Formula & Space group & System & Theory & Result \\
\hline
monoclinic Na3Cu2FeO6 & C2/m, monoclinic & - & r²SCAN+U & density 4.70 g/cm³; energy above competing phases 33 meV/atom \\
monoclinic RbCrCl3 & C2/c, monoclinic & - & PBE+U & density 2.77 g/cm³ \\
hexagonal Ti3W2SiC4 & P6_3/mmc, hexagonal & NSP calculation & GGA-PBE & density 8.57 g/cm³; cohesive energy 7.37 eV/atom; states at Fermi level 0.41 per eV per atom \\
monoclinic NaGdCuI5 & C2, monoclinic & - & r²SCAN & density 4.85 g/cm³; energy above competing phases 39 meV/atom; cohesive energy 3.10 eV/atom \\